{"formula": "cubic Gd4PdCd", "sg": "F-43m", "xc": "r2SCAN", "principal component of the electric field gradient at the palladium site [×10²¹ V/m²]": 13.8, "electric field gradient asymmetry η at the palladium nucleus": 0.48, "magnitude of the Pd quadrupole coupling constant [MHz]": 220, "highest nuclear quadrupole resonance frequency of palladium [MHz]": 63.3, "principal component of the electric field gradient at the cadmium site [×10²¹ V/m²]": 3.09, "electric field gradient asymmetry η at the cadmium nucleus": 0.72}
{"formula": "monoclinic Al(SO4)(OH)", "sg": "C2/c", "xc": "r2SCAN", "principal component of the electric field gradient at the aluminum site [×10²¹ V/m²]": -3.04, "electric field gradient asymmetry η at the aluminum nucleus": 0.26, "magnitude of the Al quadrupole coupling constant [MHz]": 10.8, "highest nuclear quadrupole resonance frequency of aluminum [MHz]": 3.19, "principal component of the electric field gradient at the hydrogen site [×10²¹ V/m²]": 4.14, "electric field gradient asymmetry η at the hydrogen nucleus": 0.12}
{"formula": "tetragonal CaAmV2O8", "sg": "I-4m2", "xc": "r2SCAN", "principal component of the electric field gradient at the calcium site [×10²¹ V/m²]": 1.68, "electric field gradient asymmetry η at the calcium nucleus": 0.00, "magnitude of the Ca quadrupole coupling constant [MHz]": 1.66, "highest nuclear quadrupole resonance frequency of calcium [MHz]": 0.356}
{"formula": "monoclinic RaPt2S4", "sg": "P2_1/m", "xc": "r2SCAN", "principal component of the electric field gradient at the radium site [×10²¹ V/m²]": -6.68, "electric field gradient asymmetry η at the radium nucleus": 0.04}
{"formula": "orthorhombic Mg2CoRuSb2", "sg": "Ibam", "xc": "r2SCAN", "principal component of the electric field gradient at the magnesium site [×10²¹ V/m²]": -0.68, "electric field gradient asymmetry η at the magnesium nucleus": 0.01, "magnitude of the Mg quadrupole coupling constant [MHz]": 3.27, "highest nuclear quadrupole resonance frequency of magnesium [MHz]": 0.980, "principal component of the electric field gradient at the cobalt site [×10²¹ V/m²]": -2.97, "electric field gradient asymmetry η at the cobalt nucleus": 0.08}
{"formula": "monoclinic Li2CeAcSe4", "sg": "P2/m", "xc": "r2SCAN+rVV10", "principal component of the electric field gradient at the actinium site [×10²¹ V/m²]": 8.08, "electric field gradient asymmetry η at the actinium nucleus": 0.43}
{"formula": "cubic Ti6Rh7Ga16", "sg": "Fm-3m", "xc": "r2SCAN", "principal component of the electric field gradient at the titanium site [×10²¹ V/m²]": 4.10, "electric field gradient asymmetry η at the titanium nucleus": 0.00, "magnitude of the Ti quadrupole coupling constant [MHz]": 24.5, "highest nuclear quadrupole resonance frequency of titanium [MHz]": 5.25}
{"formula": "cubic Sc4MgFe", "sg": "F-43m", "xc": "r2SCAN", "principal component of the electric field gradient at the magnesium site [×10²¹ V/m²]": -0.63, "electric field gradient asymmetry η at the magnesium nucleus": 0.00, "magnitude of the Mg quadrupole coupling constant [MHz]": 3.06, "highest nuclear quadrupole resonance frequency of magnesium [MHz]": 0.917, "principal component of the electric field gradient at the iron site [×10²¹ V/m²]": 1.70, "electric field gradient asymmetry η at the iron nucleus": 0.00}
{"formula": "orthorhombic HfCrB4", "sg": "Pbam", "xc": "r2SCAN", "principal component of the electric field gradient at the hafnium site [×10²¹ V/m²]": -8.08, "electric field gradient asymmetry η at the hafnium nucleus": 0.08, "magnitude of the Hf quadrupole coupling constant [MHz]": 658, "highest nuclear quadrupole resonance frequency of hafnium [MHz]": 141, "principal component of the electric field gradient at the chromium site [×10²¹ V/m²]": 2.35, "electric field gradient asymmetry η at the chromium nucleus": 0.86}
{"formula": "Ni5GaB", "sg": "P4/mmm", "xc": "r2SCAN", "principal component of the electric field gradient at the gallium site [×10²¹ V/m²]": -0.58, "electric field gradient asymmetry η at the gallium nucleus": 0.00, "magnitude of the Ga quadrupole coupling constant [MHz]": 2.40, "highest nuclear quadrupole resonance frequency of gallium [MHz]": 1.20, "principal component of the electric field gradient at the boron site [×10²¹ V/m²]": 0.28, "electric field gradient asymmetry η at the boron nucleus": 0.00}
{"formula": "orthorhombic CsNaMoO4·2H2O", "sg": "P2_12_12_1", "xc": "r2SCAN", "principal component of the electric field gradient at the cesium site [×10²¹ V/m²]": 4.55, "electric field gradient asymmetry η at the cesium nucleus": 0.25, "magnitude of the Cs quadrupole coupling constant [MHz]": 0.378, "highest nuclear quadrupole resonance frequency of cesium [MHz]": 0.080, "principal component of the electric field gradient at the sodium site [×10²¹ V/m²]": 0.60, "electric field gradient asymmetry η at the sodium nucleus": 0.99}
{"formula": "hexagonal Y3Mg3AgZn2", "sg": "P-62m", "xc": "r2SCAN", "principal component of the electric field gradient at the silver site [×10²¹ V/m²]": 2.21, "electric field gradient asymmetry η at the silver nucleus": 0.00, "principal component of the electric field gradient at the zinc site [×10²¹ V/m²]": 1.32, "electric field gradient asymmetry η at the zinc nucleus": 0.00, "magnitude of the Zn quadrupole coupling constant [MHz]": 3.89, "highest nuclear quadrupole resonance frequency of zinc [MHz]": 1.17}
{"formula": "rhombohedral Ca2Zn15In2", "sg": "R-3m", "xc": "r2SCAN", "principal component of the electric field gradient at the calcium site [×10²¹ V/m²]": 0.21, "electric field gradient asymmetry η at the calcium nucleus": 0.00, "magnitude of the Ca quadrupole coupling constant [MHz]": 0.211, "highest nuclear quadrupole resonance frequency of calcium [MHz]": 0.045, "principal component of the electric field gradient at the indium site [×10²¹ V/m²]": -7.56, "electric field gradient asymmetry η at the indium nucleus": 0.00}
{"formula": "tetragonal YInSn2", "sg": "I4/mmm", "xc": "r2SCAN", "principal component of the electric field gradient at the yttrium site [×10²¹ V/m²]": -2.05, "electric field gradient asymmetry η at the yttrium nucleus": 0.00, "principal component of the electric field gradient at the indium site [×10²¹ V/m²]": 13.6, "electric field gradient asymmetry η at the indium nucleus": 0.00, "magnitude of the In quadrupole coupling constant [MHz]": 255, "highest nuclear quadrupole resonance frequency of indium [MHz]": 42.4}
{"formula": "orthorhombic LaYPdAg", "sg": "Amm2", "xc": "r2SCAN", "principal component of the electric field gradient at the palladium site [×10²¹ V/m²]": -10.8, "electric field gradient asymmetry η at the palladium nucleus": 0.87, "magnitude of the Pd quadrupole coupling constant [MHz]": 173, "highest nuclear quadrupole resonance frequency of palladium [MHz]": 46.8, "principal component of the electric field gradient at the silver site [×10²¹ V/m²]": 7.06, "electric field gradient asymmetry η at the silver nucleus": 0.38}
{"formula": "TiPd2Cu2", "sg": "C2/m", "xc": "r2SCAN", "principal component of the electric field gradient at the titanium site [×10²¹ V/m²]": 1.92, "electric field gradient asymmetry η at the titanium nucleus": 0.02, "magnitude of the Ti quadrupole coupling constant [MHz]": 11.5, "highest nuclear quadrupole resonance frequency of titanium [MHz]": 2.45, "principal component of the electric field gradient at the palladium site [×10²¹ V/m²]": -6.92, "electric field gradient asymmetry η at the palladium nucleus": 0.45}